Computed values

r²SCAN+rVV10 run on Cl7 Dy2 Rb1 [Pnma, No. 62] finished: rubidium phonon band centre = 60 cm⁻¹, dysprosium phonon band centre = 112 cm⁻¹, chlorine phonon band centre = 174 cm⁻¹
HSE06 run on zinc-blende GaAs, Li(i)-In(Ga) (remark: shallow levels aren't counted) finished: only stable charge state = 1 e
r²SCAN+U+rVV10 run on CH10Cl3MnNO2 [P21/c, No. 14] finished: average QTAIM charge of N = -1.13 e, average QTAIM charge of H = 0.41 e, average QTAIM charge of Mn = 1.51 e, average QTAIM charge of C = 0.28 e, average QTAIM charge of O = -1.26 e, average QTAIM charge of Cl = -0.76 e
r²SCAN run on Cu2 Mn1 Sb1 [P4/mmm, No. 123] finished: average QTAIM charge of Cu = -0.13 e, average QTAIM charge of Mn = 0.67 e, average QTAIM charge of Sb = -0.41 e